First-principles data

Task: estimate the r2SCAN result for monoclinic TaVSi6C8 [Pm] (+1.5% uniaxial strain parallel to [100]).
Answer: computed band gap E_g 0.00 eV

Task: estimate the HSE06 result for triclinic copper molybdate [P-1].
Answer: computed band gap E_g 3.43 eV

Q: What does r²SCAN+U give for Li3MoO4 [Pmmn]?
A: The computed band gap E_g is 1.13 eV.

Task: estimate the HSE06 result for monoclinic C4H4O4 [Pc].
Answer: computed band gap E_g 4.33 eV

Q: What does HSE06 give for AgBi2 [P-3m1] (on the lattice of HgBi2) (remark: doubtful: it relaxed to a cell whose proportions differ from the given one's by over 8%)?
A: The computed band gap E_g is 0.00 eV.
Experiment gives unstrained AgBi2 (phase not stated) a band gap of 0 eV (a metal, no gap).

Q: What does HSE06 give for K2Li4UO6 [P-3m1]?
A: The computed band gap E_g is 4.06 eV.

Task: estimate the r2SCAN result for hexagonal scandium bismuth sulfide Sc5Bi3S [P63/mcm].
Answer: computed band gap E_g 0.00 eV

Q: What does AM05 give for Ba5MgTe5S [Cm]?
A: The computed band gap E_g is 1.90 eV.